Calculated properties

[DFT (r2SCAN)] PdNb2O6 (space group C2/c): r2SCAN band gap without spin-orbit coupling = 1.25 eV
[DFT (r2SCAN)] PaAs (space group Fm-3m): DOS at the Fermi level = 0.82 per eV per atom
[DFT (PBEsol)] Ga7P2As3Sb2 (space group R3m, #160): softest optical mode frequency at q = 0 (negative if unstable) = 30.83 cm-1
[r2SCAN with HSE06 band edges] Ruddlesden-Popper Al2La2SrO7, interstitial hydrogen atom: charge-state transition level (+/−) referenced to the VBM = 2.96 eV, charge-state transition level (+/−) under the CBM = 1.42 eV
[r2SCAN shifted to the HSE06 gap] BeNa2SiS4 (space group I-4, #82): refractive index n (λ → ∞) = 2.07, clamped-ion dielectric permittivity ε(∞) = 4.27, refractive index at 589 nm = 2.13, long-wavelength birefringence = 0.042, refractive-index anisotropy at 589 nm = 0.044, V_d = 25
[r2SCAN with spin–orbit coupling] InCrRh2 (space group Fm-3m, #225): anisotropy constant K = 0.64 MJ/m³, magnetocrystalline anisotropy energy = 0.24 meV per magnetic atom
[DFT (r2SCAN)] Al12Bi2Sr6O27 (space group R3, #146): effective mass of electrons = 1.70 m_0
[r2SCAN+U] (01-12) Mn2La3Sb3O14 surface (space group R-3m, #166): VBM depth below vacuum = 3.67 eV
[DFT (r2SCAN)] Co7Mo6 μ phase: u_rms of Mo along c at 298 K = 0.069 Å, square root of the mean-square displacement (MSD) of Mo along an axis normal to c at 298 K = 0.069 Å, u_rms of Co along c at 298 K = 0.070 Å, square root of the mean-square displacement (MSD) of Co along an axis normal to c at 298 K = 0.064 Å
[DFT (PBEsol)] IrNbPb2O6 (space group Fm-3m, #225): formation energy = -1.57 eV atom⁻¹
[DFT (r2SCAN)] (101) CoFeSi2 surface (space group P2_1, #4): surface energy = 2.22 J/m2
[DFT (r2SCAN)] LiPaNi4 (space group F-43m): avg. Bader charge (Li) = 0.85 e, avg. Bader charge (Pa) = 1.36 e, avg. Bader charge (Ni) = -0.55 e